Ca3Co2O7 (space group Cmc21); r2SCAN+U; mean Ca Bader volume: 11.2 Å³; mean Co Bader volume: 6.7 Å³; mean O Bader volume: 11.9 Å³
NiGaS₂ (nickel gallium sulfide) (space group R3m); r2SCAN meta-GGA; mean Ni Bader volume: 12.9 Å³; mean Ga Bader volume: 12.9 Å³; mean S Bader volume: 22.3 Å³